AsCuIn2Se2 (I-4m2, tetragonal) was studied in HSE06 with spin-orbit coupling, where its Eg,dir − Eg (HSE06+SOC) equals 0.00 eV and its Eg(HSE06) − Eg(HSE06+SOC) equals 0.08 eV.
Within HSE06 with spin-orbit coupling, CuS3V (Pmn2_1, orthorhombic) is found to have an Eg,dir − Eg (HSE06+SOC) of 0.36 eV and an Eg(HSE06) − Eg(HSE06+SOC) of 0.01 eV.